compound	space group	theory	remark	result
Sr2Ir4CuSb3	P-4m2	PET-OMat-S (machine-learned potential)	-	volume of the unit cell (Z = 1) 213.4 Å³
MgCd2ZnTe4	P-42m	PET-MAD-S 1.6 (machine-learned potential)	-	conventional cell volume (8 atoms) 264.0 Å³
MgHg3S3O	P3m1	MACE-MPA-0 (machine-learned potential)	-	volume of the unit cell (Z = 1) 188.9 Å³
ordered Na0.5Li0.5N3	P-1	r²SCAN+rVV10	-	cell volume V (8 atoms) 95.52 Å³; volume per atom 11.94 Å³
Hf3VO8	Immm	PET-OMat-S (machine-learned potential)	-	volume of the unit cell 291.2 Å³; number of atoms in the cell 24
CaS2C2O6F6	R-3	LDA	doubtful: it relaxed to a cell whose proportions differ from the given one's by over 8%	unit cell volume (hexagonal axes) 651.5 Å³; number of atoms in the cell 51; volume per atom 12.77 Å³
NaCu3F7	C2/c	r²SCAN+U+rVV10	-	volume of the unit cell 512.2 Å³; number of formula units Z 4
Sn2SSe3	Pm	PBE+D3	-	unit-cell volume 155.4 Å³; number of formula units Z 1
SrCo2ThO6	P1	r²SCANh	-	cell volume 225.8 Å³; number of atoms in the cell 20
glaserite-type K3YV2O8	-	HSE06	-	conventional cell volume 231.4 Å³; number of atoms in the cell 14; volume per atom 16.53 Å³
Mo3Cr3C4	Amm2	PBE	-	unit cell volume (20 atoms) 197.6 Å³
β-quartz GeO2	-	r2SCAN	-	unit cell volume 147.0 Å³; number of atoms in the cell 9
Zn5S2SeTe2	C2/m	PBEsol	-	cell volume 384.9 Å³; number of formula units Z 2; volume per atom 19.24 Å³
Ba3In2O5Br	P4/mmm	r²SCAN+rVV10	-	conventional cell volume (11 atoms) 224.4 Å³
TcCoAlSi	F-43m	PBEsol	-	cell volume 191.2 Å³; number of atoms in the cell 16; volume per atom 11.95 Å³
LiRbHgTe	F-43m	WC	-	unit cell volume 486.6 Å³; number of atoms in the cell 16
Mg15Zn4O19	P63	HSE06	-	conventional cell volume (Z = 2) 899.1 Å³
GaAl4As2P3	P1	PBEsol	-	cell volume 213.4 Å³; number of formula units Z 1; volume per atom 21.34 Å³
TiCo2Cu	P3m1	PBEsol	-	unit cell volume 47.41 Å³; number of atoms in the cell 4
La3Sn	Pm-3m	PBEsol	-	cell volume V (4 atoms) 120.9 Å³
Ni3ZnAg2Cu9	Cm	PET-OMat-S (machine-learned potential)	-	cell volume 376.4 Å³; number of atoms in the cell 30
Ti3Ru2Os	P-3m1	TPSS	-	unit-cell volume (Z = 1) 86.79 Å³
Hf2NiSi2	Immm	r2SCAN	-	unit cell volume (10 atoms) 154.1 Å³; volume per atom 15.41 Å³
Ir2Pt2Ni3Al7	P4/mmm	HISS	-	cell volume (Z = 1) 179.7 Å³
InGaAl2N4	Pm	PET-OMat-S (machine-learned potential)	-	volume of the unit cell 97.11 Å³; number of formula units Z 1; volume per atom 12.14 Å³
Sr3Ni2O6	R-3c	r²SCAN+U	-	volume of the conventional unit cell (hexagonal axes, Z = 6) 839.5 Å³
Bi2Sb2S3Te3	Cm	PET-OMAD-S+D3(BJ) (machine-learned potential)	-	unit cell volume 538.6 Å³; number of atoms in the cell 20; volume per atom 26.93 Å³
Ca3AsIBr2	P4/mmm	r2SCAN	-	volume of the conventional unit cell 219.3 Å³; number of atoms in the cell 7
Au2CuAlTe4	C2	PBEsol	-	cell volume 451.9 Å³; number of atoms in the cell 16
CdAlSbTe	P3m1	r2SCAN	-	cell volume V (Z = 1) 128.0 Å³
ordered W0.25Mo0.75Se2	Imm2	rev-vdW-DF2	-	cell volume 492.7 Å³; number of atoms in the cell 24
CaMgSeS	Amm2	rSCAN	-	volume of the conventional unit cell (Z = 4) 381.3 Å³; volume per atom 23.83 Å³